Calculated properties

At the r²SCAN level, AlH2P3O10 [P21/c] shows a calculated Eg^dir of 6.75 eV. At the HSE06 level, Er2PoS2 [Immm] (remark: 4f levels left out) shows a calculated Eg^dir of 2.45 eV, a calculated band-gap energy (incl. SOC) of 1.77 eV and a calculated direct band gap with SOC of 2.24 eV.